DFT results

Q: What does r2SCAN give for hexagonal Li₃BaCd₂P₃ (space group P6₃/mmc)?
A: The r2SCAN starting-point direct band gap is 1.10 eV.

Q: What does r2SCAN give for tetragonal KTlCl₄ (space group I4₁/a)?
A: The r2SCAN starting-point direct band gap is 2.74 eV.

Q: What does r2SCAN give for rock salt potassium hydride?
A: The r2SCAN starting-point direct band gap is 3.88 eV.

Q: What does r2SCAN give for tetragonal Ba₃In₂O₆ (space group I4/mmm)?
A: The r2SCAN starting-point direct band gap is 2.01 eV.

Task: estimate the r2SCAN result for monoclinic KLaAlF₇ (space group P2₁).
Answer: r2SCAN starting-point direct band gap 7.20 eV